Computed values

SrLaAuS₃ in Cmcm / DFT-r2SCAN / unit cell volume: 593.3 Å³ / number of atoms in the cell: 24
TaN in C2/m / DFT-r2SCAN / unit cell volume: 238.8 Å³ / number of atoms in the cell: 20
LaLuS₂ in P4/mmm / rev-vdW-DF2 / unit cell volume: 89.41 Å³ / number of formula units Z: 1 / volume per atom: 22.35 Å³
ZrTi₅C₂N₂ in C2 / vdW-DF2 / unit cell volume: 259.2 Å³ / number of atoms in the cell: 20
Rb₃N in Pm-3m / WC / unit cell volume: 194.0 Å³ / number of formula units Z: 1
stannite Cu₂CdGeS₄ / DFT-HSE06 / unit cell volume: 321.9 Å³ / number of atoms in the cell: 16 / volume per atom: 20.12 Å³
Cs3PdC2 in P-31m / DFT-r2SCAN / unit cell volume (Z = 2): 457.8 Å³
Ba₂Pt₄ZnIn₃ in P-4m2 / DFT-r2SCAN / unit cell volume: 237.7 Å³ / number of formula units Z: 1
Ta₄NbC₄ in I4/m / DFT-r2SCAN / unit cell volume: 218.9 Å³ / number of atoms in the cell: 18
MnRh₂Sn in I4/mmm / DFT-HSE06 / unit cell volume (Z = 2): 122.5 Å³ / volume per atom: 15.31 Å³
SnPbSeTe in P4/mmm / PET-OMat-S (machine-learned potential) / unit cell volume (Z = 1): 127.4 Å³
PbDy₂Te₄ in P2/m / DFT-HSE06 / unit cell volume (7 atoms): 250.7 Å³